DFT results

compound; space group; system; method; remark; result; measured
diamond-cubic Ge; Fd-3m; F on Ge's site; r2SCAN with HSE06 band edges; further charges may be stable; "charge-state transition level (1−/2−) under the CBM 0.15 eV; charge-state transition level (2−/3−) under the CBM 0.13 eV"; -
Hf2ON2; I4/mmm; F on O's site; r2SCAN with HSE06 band edges; -; donor ionization energy (1+/0) 0.04 eV; -
In2 O7 Ti2; C2/m; Al_{Ti} defect; r2SCAN with HSE06 band edges; -; "charge-state transition level (2+/1+) under the CBM 4.00 eV; charge-state transition level (1+/0) referenced to the VBM 1.16 eV; donor ionization energy (1+/0) 3.71 eV; acceptor ionization energy (0/1−) 1.22 eV; charge-state transition level (0/1−) under the CBM 3.64 eV"; -
ZnO (zinc oxide); -; H_{O} defect; HSE06; further charges may be stable; donor ionization energy (1+/0) 0.03 eV; ZnO (P63mc): defect level below the conduction band 35 meV, or 0.035 eV (for H, donor, ionization energy)
wurtzite indium phosphide; -; In_{P} defect; HSE06; -; "charge-state transition level (2+/1+) under the CBM 1.31 eV; charge-state transition level (1+/0) referenced to the VBM 0.58 eV; donor ionization energy (1+/0) 0.90 eV; acceptor ionization energy (0/1−) 0.93 eV; charge-state transition level (0/1−) under the CBM 0.55 eV"; -
zinc-blende GaAs; F-43m; Te on As's site; HSE06; further charges may be stable; donor ionization energy (1+/0) 0.00 eV; GaAs (zincblende, F-43m): defect level below the conduction band 0.0058 eV (for Te, donor)
Cu2SiS3; Cmc21; Si on S's site, site 4a at 0 0.34 0.84; r2SCAN with HSE06 band edges; further charges may be stable; "charge-state transition level (0/1−) under the CBM 1.33 eV; charge-state transition level (1−/2−) referenced to the VBM 1.90 eV; charge-state transition level (1−/2−) under the CBM 0.49 eV"; -
SrSiO₃ (strontium metasilicate); P-1; N_{O} defect, 2i Wyckoff site with reduced coordinates (0.44, 0.69, 0.86); r2SCAN with HSE06 band edges; -; "donor ionization energy (1+/0) 5.86 eV; acceptor ionization energy (0/1−) 2.50 eV; charge-state transition level (0/1−) under the CBM 3.69 eV"; -
Al7 B1 N8; Cm; Pᵢ defect; HSE06; -; charge-state transition level (1−/3−) under the CBM 0.96 eV; -